{"formula": "Cu4LaPt", "sg": "P-6m2, no. 187", "xc": "PET-OMAD-S (machine-learned potential)", "cell volume [Å³]": 95.50, "number of atoms in the cell": 6}
{"formula": "Ga2YZn2", "sg": "I4/mmm, no. 139", "xc": "WC", "unit-cell volume (Z = 2) [Å³]": 177.2}
{"formula": "TlBa2NbO6", "sg": "R-3", "xc": "HSE06", "cell volume (hexagonal axes) [Å³]": 443.4, "number of atoms in the cell": 30, "volume per atom [Å³]": 14.78}
{"formula": "ReTiB2", "sg": "Amm2", "xc": "HSE06", "unit cell volume (Z = 2) [Å³]": 78.59}
{"formula": "rock-salt rubidium hydride", "xc": "PBE", "cell volume V (8 atoms) [Å³]": 221.4, "volume per atom [Å³]": 27.67}
{"formula": "C12H8N2O6S", "sg": "Pmn21, no. 31", "xc": "r2SCAN+rVV10", "conventional cell volume (58 atoms) [Å³]": 600.9}
{"formula": "indium metal", "sg": "I41/amd, no. 141", "xc": "PBEsol", "conventional cell volume [Å³]": 106.3, "number of atoms in the cell": 4, "volume per atom [Å³]": 26.57}
{"formula": "Ca8Ga2Si", "sg": "C2/m, no. 12", "xc": "r²SCAN", "cell volume V (22 atoms) [Å³]": 666.2}